Computed values

With r2SCAN+rVV10, we obtain for a neutral carbon vacancy (VC) in C8H8CdN6S2 [P21/c, No. 14] (Wyckoff 4e, x = 0.44, y = 0.03, z = 0.09, carbon-rich growth conditions) a ΔM_net of 0.0 Bohr magnetons.
Calculations on a neutral zirconium vacancy (VZr) in Ba2S4Zr [P21/m, No. 11] (at the Zr-rich extreme) with r2SCAN+rVV10 yield a ΔM_net of 0.0 Bohr magnetons.
Calculations on a neutral magnesium vacancy (VMg) in MgS2Zn [P-4m2, No. 115] (at the Mg-rich extreme) with r2SCAN meta-GGA yield a ΔM_net of 0.0 Bohr magnetons.
Calculations on a neutral oxygen vacancy (VO) in double perovskite CrO6SbSr2 [C2/m, No. 12] (O-rich chemical potentials, position 4i, (x, y, z) = (0.25, 0, 0.2)) with r2SCAN+U yield a ΔM_net of 0.0 Bohr magnetons.
With r2SCAN meta-GGA, we obtain for a neutral tin vacancy (VSn) in F2S3SnSr2 [Pnma, No. 62] (at the Sn-rich extreme) a ΔM_net of 0.0 Bohr magnetons.
With r2SCAN+rVV10, we obtain for a neutral Ba vacancy in BaInAlTe4 [P4/nbm] (Ba-rich) a ΔM_net of 0.0 Bohr magnetons.
With r2SCAN meta-GGA, we obtain for a neutral molybdenum vacancy (VMo) in Mg3MoN4 [Pmn21, No. 31] (at the Mo-rich extreme) a ΔM_net of 0.0 Bohr magnetons.
With r2SCAN meta-GGA, we obtain for a neutral mercury vacancy (VHg) in HgMgS2 [P3m1, No. 156] (at the Hg-rich extreme) a ΔM_net of 0.0 Bohr magnetons.
Calculations on a neutral tin vacancy (VSn) in normal spinel Mg2O4Sn [Fd-3m, No. 227] (at the Sn-rich extreme) with r2SCAN meta-GGA yield a ΔM_net of 0.0 Bohr magnetons.
Calculations on a neutral manganese vacancy (VMn) in Bi2MnZr4 [I4/mcm, No. 140] (at the Mn-rich extreme) with r2SCAN meta-GGA yield a ΔM_net of 7.3 Bohr magnetons.
Calculations on a neutral cadmium vacancy (VCd) in CdInS4Y [Imma, No. 74] (at the Cd-rich extreme) with r2SCAN meta-GGA yield a ΔM_net of 0.0 Bohr magnetons.
Calculations on a neutral fluorine vacancy (VF) in CaF5Fe [P21/c, No. 14] (Wyckoff 4e, x = 0.39, y = 0.6, z = 0.81, fluorine-rich growth conditions) with r2SCAN+U yield a ΔM_net of 1 Bohr magnetons.